DFT results

(NH₄)₂MoS₄ (No. 62)
functional: r2SCAN+rVV10 shifted to the HSE06 gap
computed energy difference ΔE (absorption onset minus band gap): 0.20 eV
direct absorption onset at α = 10 μm⁻¹: 2.69 eV
α at 589 nm (direct transitions only): 0.00 per μm
ideal solar cell efficiency for a 0.5 μm thick absorber with direct absorption only: 12.3 %

K₇O₂BrCl₂ (No. 139)
functional: r2SCAN+rVV10 shifted to the HSE06 gap
computed energy difference ΔE (absorption onset minus band gap): 0.15 eV
direct absorption onset at α = 10 μm⁻¹: 5.83 eV
α at 589 nm (direct transitions only): 0.00 per μm
ideal solar cell efficiency for a 0.5 μm thick absorber with direct absorption only: 14.3 %

V₉O₁₇ (No. 1)
functional: r2SCAN+U shifted to the HSE06 gap
computed energy difference ΔE (absorption onset minus band gap): 0.24 eV
direct absorption onset at α = 10 μm⁻¹: 1.12 eV
α at 589 nm (direct transitions only): 40 per μm
ideal solar cell efficiency for a 0.5 μm thick absorber with direct absorption only: 22.1 %

Bi₆FeP₂O₁₄F₂ (No. 15)
functional: r2SCAN+U shifted to the HSE06 gap
computed energy difference ΔE (absorption onset minus band gap): 1.90 eV
direct absorption onset at α = 10 μm⁻¹: 4.61 eV
α at 589 nm (direct transitions only): 0.00 per μm
ideal solar cell efficiency for a 0.5 μm thick absorber with direct absorption only: 1.5 %

C₈H₉N₃O₃ (No. 4)
functional: r2SCAN+rVV10 shifted to the HSE06 gap
computed energy difference ΔE (absorption onset minus band gap): 1.16 eV
direct absorption onset at α = 10 μm⁻¹: 4.30 eV
α at 589 nm (direct transitions only): 0.00 per μm
ideal solar cell efficiency for a 0.5 μm thick absorber with direct absorption only: 1.5 %

CsYGeS₃ (No. 11)
functional: r2SCAN+rVV10 shifted to the HSE06 gap
computed energy difference ΔE (absorption onset minus band gap): 0.15 eV
direct absorption onset at α = 10 μm⁻¹: 2.67 eV
α at 589 nm (direct transitions only): 3.9 per μm
ideal solar cell efficiency for a 0.5 μm thick absorber with direct absorption only: 21.6 %

LiPb2InO6 (R3)
functional: r2SCAN shifted to the HSE06 gap
computed energy difference ΔE (absorption onset minus band gap): 0.27 eV
direct absorption onset at α = 10 μm⁻¹: 2.55 eV
α at 589 nm (direct transitions only): 2.5 per μm
ideal solar cell efficiency for a 0.5 μm thick absorber with direct absorption only: 21.1 %

Tl4Y3PuSe8 (R-3m)
functional: r2SCAN+rVV10 shifted to the HSE06 gap
computed energy difference ΔE (absorption onset minus band gap): 0.90 eV
direct absorption onset at α = 10 μm⁻¹: 3.44 eV
α at 589 nm (direct transitions only): 0.10 per μm
ideal solar cell efficiency for a 0.5 μm thick absorber with direct absorption only: 9.4 %

Y₂MgS₄ (No. 36)
functional: r2SCAN shifted to the HSE06 gap
computed energy difference ΔE (absorption onset minus band gap): 0.90 eV
direct absorption onset at α = 10 μm⁻¹: 3.85 eV
α at 589 nm (direct transitions only): 0.00 per μm
ideal solar cell efficiency for a 0.5 μm thick absorber with direct absorption only: 3.5 %

BaOsCl₆ (No. 166)
functional: r2SCAN+rVV10 shifted to the HSE06 gap
computed energy difference ΔE (absorption onset minus band gap): 0.03 eV
direct absorption onset at α = 10 μm⁻¹: 2.61 eV
α at 589 nm (direct transitions only): 0.00 per μm
ideal solar cell efficiency for a 0.5 μm thick absorber with direct absorption only: 15.0 %

BaCuCmS₃ (No. 63)
functional: r2SCAN shifted to the HSE06 gap
computed energy difference ΔE (absorption onset minus band gap): 0.57 eV
direct absorption onset at α = 10 μm⁻¹: 3.41 eV
α at 589 nm (direct transitions only): 0.00 per μm
ideal solar cell efficiency for a 0.5 μm thick absorber with direct absorption only: 6.7 %

YScSe₃ (No. 44)
functional: r2SCAN+rVV10 shifted to the HSE06 gap
computed energy difference ΔE (absorption onset minus band gap): 0.69 eV
direct absorption onset at α = 10 μm⁻¹: 2.93 eV
α at 589 nm (direct transitions only): 0.00 per μm
ideal solar cell efficiency for a 0.5 μm thick absorber with direct absorption only: 9.7 %

C7H7N3O2 (Pc)
functional: r2SCAN+rVV10 shifted to the HSE06 gap
computed energy difference ΔE (absorption onset minus band gap): 0.01 eV
direct absorption onset at α = 10 μm⁻¹: 2.17 eV
α at 589 nm (direct transitions only): 0.00 per μm

AgCuNiF₆ (No. 163)
functional: r2SCAN+U shifted to the HSE06 gap
computed energy difference ΔE (absorption onset minus band gap): 0.00 eV
direct absorption onset at α = 10 μm⁻¹: 1.26 eV

C₁₁H₁₂OS₂ (No. 2)
functional: r2SCAN+rVV10 shifted to the HSE06 gap
computed energy difference ΔE (absorption onset minus band gap): 0.03 eV
direct absorption onset at α = 10 μm⁻¹: 2.97 eV
α at 589 nm (direct transitions only): 0.00 per μm
ideal solar cell efficiency for a 0.5 μm thick absorber with direct absorption only: 5.1 %

TaNbFe₂Sb₂ (No. 6)
functional: r2SCAN shifted to the HSE06 gap
computed energy difference ΔE (absorption onset minus band gap): 0.74 eV
direct absorption onset at α = 10 μm⁻¹: 2.46 eV
α at 589 nm (direct transitions only): 1.2 per μm
ideal solar cell efficiency for a 0.5 μm thick absorber with direct absorption only: 12.6 %